DFT results

Crystal, Method, Remark, Calculated optical band gap Eg from the Tauc plot [eV], n(633 nm)
glassy Ti0.49Ge0.39Si0.12O2, r2SCAN with HSE06's shift, a learned potential made the glass, 4.606, 1.899
glassy Ge0.61Pb0.39O1.61, r2SCAN with HSE06's shift, a learned potential made the glass, 3.901, 1.936